Computed values

r²SCAN+rVV10 predicts that barium magnesium phosphide (Ba2MgP2) (Cmc21) has a 1D u_rms(Ba) at 298 K of 0.104 angstrom, a 1D u_rms(Mg) at 298 K of 0.106 angstrom and a 1D u_rms(P) at 298 K of 0.099 angstrom.